First-principles data

1. YbRuIrGe2 [I-4m2]: DFT-r2SCAN imaginary part of the interband dielectric function at 0.5 eV 50, imaginary part of the interband dielectric function at 0.75 eV 31, imaginary part of the interband dielectric function at 1 eV 19, imaginary part of the interband dielectric function at 1.25 eV 15, imaginary part of the interband dielectric function at 1.5 eV 15, imaginary part of the interband dielectric function at 2 eV 15